Simulation summary

Compound  Space group  Method  Result
monoclinic CdS2O7  No. 15  r2SCAN+rVV10  unit cell volume 591.2 Å³; number of formula units Z 4
TaOI3  C2/m  r2SCAN+rVV10  unit cell volume (20 atoms) 620.6 Å³
ZrPtSn  F-43m  DFT (r2SCAN)  unit cell volume (Z = 4) 259.4 Å³
orthorhombic Y2Ba2O5  No. 55  DFT (r2SCAN)  unit cell volume (18 atoms) 323.1 Å³